First-principles data

1. Rb2Al2H3 (C2/m): r²SCAN unit-cell volume 711.5 Å³, number of formula units Z 4
2. LaRuSn (No. 12): r²SCAN unit-cell volume 289.7 Å³, number of formula units Z 4
3. Pt2HgPo3 (P-3m1): vdW-DF3-opt2 unit-cell volume 321.8 Å³, number of formula units Z 2
4. B1 sodium hydride: PBE unit-cell volume (8 atoms) 113.1 Å³, volume per atom 14.14 Å³
5. CaY6Bi2MgSe6 (No. 225): r2SCAN+rVV10 unit-cell volume 1651 Å³, number of formula units Z 4
6. MgAl2S4 (magnesium thioaluminate) (No. 227): WC unit-cell volume (Z = 8) 1050 Å³
7. RhS2 (rhodium disulfide) (No. 205): PBEsol unit-cell volume (Z = 4) 181.7 Å³
8. Nb2C (diniobium carbide) (No. 164): PBE unit-cell volume (Z = 1) 42.51 Å³
9. FeGa2Te4 (P-42m): PBEsol (remark: not the ground state) unit-cell volume 203.8 Å³, number of atoms in the cell 7
10. K4Cu3Cl8 (I4/mmm): r2SCAN+rVV10 unit-cell volume (30 atoms) 788.7 Å³
11. Ca2LaInN (No. 123): r²SCAN unit-cell volume 125.4 Å³, number of formula units Z 1, volume per atom 25.08 Å³
12. HoRu2Si2 (No. 139): r²SCAN unit-cell volume 164.1 Å³, number of formula units Z 2, volume per atom 16.41 Å³
13. V4Co3Ni5Sn4 (No. 215): PBE unit-cell volume (16 atoms) 218.5 Å³, volume per atom 13.66 Å³
14. CaTc2Ge2 (No. 139): r²SCAN unit-cell volume 184.1 Å³, number of atoms in the cell 10
15. CdO (P63/mmc): r2SCAN+rVV10 unit-cell volume (4 atoms) 61.43 Å³, volume per atom 15.36 Å³
16. thortveitite (scandium disilicate): r²SCAN unit-cell volume (22 atoms) 254.5 Å³
17. fcc strontium: r2SCAN+rVV10 unit-cell volume 224.7 Å³, number of atoms in the cell 4
18. Mn9Co8CdAl18 (C2/m): r²SCAN unit-cell volume (72 atoms) 929.5 Å³
19. HgZnSTe (No. 8): PET-MAD-S 1.6+D3(BJ) (machine-learned potential) unit-cell volume (16 atoms) 424.3 Å³
20. Zn2SeTe (No. 156): PET-MAD-S 1.6 (machine-learned potential) unit-cell volume (4 atoms) 102.5 Å³
21. Fe4Ag3Pt2 (Imm2): PBEsol unit-cell volume (Z = 2) 254.0 Å³, volume per atom 14.11 Å³
22. Ga4AsPSb2 (No. 82): HSE06 unit-cell volume 400.0 Å³, number of formula units Z 2
23. ZrSnS2Se2 (No. 10): LDA unit-cell volume (6 atoms) 138.1 Å³
24. Sc4BiTe3 (No. 47): r²SCAN unit-cell volume 207.9 Å³, number of formula units Z 1